DFT results

When Pt2Au (space group P-3m1) is calculated with SG4, the unit cell volume (3 atoms) is 46.69 Å³.
We ran PBEsol on monoclinic Ni₈AgAu (space group P2/m) and found that its cell volume V (Z = 1) is 118.8 Å³.
When BaSO4 (space group Pnma) is calculated with vdW-DF-cx, the cell volume is 343.0 Å³, the number of atoms in the cell is 24 and the volume per atom is 14.29 Å³.
When monoclinic Ag₂CdSiSSe₃ (space group Cm) is calculated with PBEsol, the conventional cell volume is 384.3 Å³ and the number of atoms in the cell is 16.